Within r²SCAN+D4, xenon (Xe) in Fm-3m is found to have a unit-cell volume (4 atoms) of 249.2 Å³. Within rev-vdW-DF2, LuHI2 in P63/mmc is found to have a unit-cell volume (Z = 2) of 201.6 Å³ and a volume per atom of 25.19 Å³. AgCu2Sn in F-43m was studied in DFT (r2SCAN), where its unit-cell volume (16 atoms) equals 254.1 Å³. alpha-alumina in R-3c was studied in DFT (r2SCAN), where its unit-cell volume (hexagonal axes) equals 255.0 Å³, its number of atoms in the cell equals 30 and its volume per atom equals 8.500 Å³. Within DFT (r2SCAN), LaSn in P21/m is found to have a unit-cell volume (4 atoms) of 129.1 Å³. Sc4Sb4SeS3 in I4mm was studied in DFT (r2SCAN), where its unit-cell volume equals 531.9 Å³ and its number of atoms in the cell equals 24. MnP2O7 in P-1 was studied in r²SCAN+U, where its unit-cell volume equals 236.4 Å³ and its number of formula units Z equals 2. Within DFT (PBE), Hf4Si4P2ICl in I4mm (remark: doubtful: it relaxed to a cell whose proportions differ from the given one's by over 8%) is found to have a unit-cell volume of 460.1 Å³ and a number of formula units Z of 2. Within DFT (r2SCAN), PdPtSi2 in Pmc21 is found to have a unit-cell volume (Z = 2) of 119.4 Å³. Sr2InRhO6 in Fm-3m was studied in DFT (r2SCAN), where its unit-cell volume (40 atoms) equals 524.0 Å³. CdHgZn2Te4 in Cm was studied in hybrid DFT (HSE06), where its unit-cell volume (16 atoms) equals 512.2 Å³ and its volume per atom equals 32.02 Å³. CeAu4Zn2 in I4/mmm was studied in DFT (r2SCAN), where its unit-cell volume equals 262.1 Å³, its number of atoms in the cell equals 14 and its volume per atom equals 18.72 Å³. Within SevenNet-0 (machine-learned potential), Cu3In2GaSe6 in P-4m2 is found to have a unit-cell volume (12 atoms) of 293.6 Å³. Within hybrid DFT (HSE06), Ag2CdPbS3Te in Cm is found to have a unit-cell volume (16 atoms) of 440.5 Å³. Ba3SrCa2Te6 in C2/m was studied in r²SCAN+rVV10, where its unit-cell volume (Z = 2) equals 917.5 Å³. Nb2MoIr3Co6 in Pmmm was studied in PET-OMat-S (machine-learned potential), where its unit-cell volume equals 156.9 Å³, its number of formula units Z equals 1 and its volume per atom equals 13.07 Å³.